Simulation summary

Q: What does DFT-r2SCAN give for gadolinium bismuth oxide (Gd3BiO6) [P-3m1]?
A: The weighted surface energy γ̄ (Wulff shape) is 0.55 J m-2, the fraction of the Wulff shape covered by the predominant {hkl} family is 59 %, the particle flatness (Wulff model) is 2.8, the elongation of the Wulff shape is 1 and the formation energy at a particle size of 5 nm is -2.975 eV atom⁻¹.